At the mBJ level, monoclinic Mg3SnSSe3 (Cm, No. 8) shows a median optical excitation energy of 5.023 eV.